DFT results

PdRuGeSi (P2₁)
functional: PBEsol
conventional cell volume (Z = 2): 110.3 Å³

Al₃Nb (P4/mmm)
functional: BEEF-vdW
volume of the unit cell: 66.70 Å³
number of atoms in the cell: 4
volume per atom: 16.68 Å³

AuSr₂P (R3m)
functional: PET-OMAD-S (machine-learned potential)
volume of the conventional unit cell (hexagonal axes, 12 atoms): 363.6 Å³
volume per atom: 30.30 Å³

Ti (I4/mmm)
functional: PBEsol
cell volume: 32.99 Å³
number of atoms in the cell: 2

Zn₁₁Hf₃ (Immm)
functional: r2SCAN
unit cell volume: 433.7 Å³
number of formula units Z: 2
volume per atom: 15.49 Å³

KAuSe (Cmcm)
functional: r2SCAN+rVV10
cell volume: 342.6 Å³
number of atoms in the cell: 12

PbCdAg₂ (Pmm2)
functional: SevenNet-l3i5 (machine-learned potential)
cell volume (Z = 1): 90.12 Å³
volume per atom: 22.53 Å³

Zn₂Pd₃Hf (P4/mmm)
functional: PBEsol
unit cell volume: 91.43 Å³
number of formula units Z: 1

Ca4NiCu3 (Pmm2)
functional: PET-OMat-S (machine-learned potential)
cell volume V: 185.0 Å³
number of formula units Z: 1

MoPdCu₂Te₄ (P4̄2m)
functional: r2SCAN
volume of the unit cell (8 atoms): 210.0 Å³

Al2S2Se (P-3m1)
functional: PBE+D3(BJ)
cell volume: 110.0 Å³
number of atoms in the cell: 5
volume per atom: 21.99 Å³

ScInO3 (R3c)
functional: PBEsol
volume of the unit cell (hexagonal axes, 30 atoms): 363.1 Å³
volume per atom: 12.10 Å³

Ga₃NiLa (I4mm)
functional: r2SCAN
unit-cell volume: 187.3 Å³
number of atoms in the cell: 10

CoMn₃Si₄ (R3)
functional: r2SCAN
volume of the unit cell (hexagonal axes, 24 atoms): 275.8 Å³

MgLi₂F₄ (Cmmm)
functional: r2SCAN
cell volume V (14 atoms): 139.0 Å³

Au₂Pd₄PtIr (I4/mmm)
functional: PBEsol
volume of the unit cell: 241.6 Å³
number of atoms in the cell: 16

VMnCoO₅ (C2/c)
functional: r2SCAN+U
unit cell volume (Z = 4): 383.7 Å³

VCr2B4 (Immm)
functional: r2SCAN
unit cell volume: 114.4 Å³
number of formula units Z: 2
volume per atom: 8.170 Å³

SiC (P3m1)
functional: MACE-MPA-0 (machine-learned potential)
remark: doubtful: it relaxed to a cell whose proportions differ from the given one's by over 8%
cell volume V: 62.02 Å³
number of formula units Z: 3
volume per atom: 10.34 Å³

Zn₃MgS₂Te₂ (R3m)
functional: r2SCAN
cell volume (hexagonal axes): 594.6 Å³
number of atoms in the cell: 24
volume per atom: 24.77 Å³

CdPb₃S₂Se₂ (R3m)
functional: r2SCANh+SOC
cell volume (hexagonal axes): 633.8 Å³
number of atoms in the cell: 24

LaCoB (P4/nmm)
functional: r2SCAN+rVV10
unit-cell volume (Z = 2): 106.5 Å³

AlIrMo₆ (Pm3̄)
functional: PET-MAD-S 1.6 (machine-learned potential)
unit-cell volume (8 atoms): 121.7 Å³

Co₈Fe₂Nb (C2/m)
functional: PBEsol
unit cell volume (22 atoms): 242.2 Å³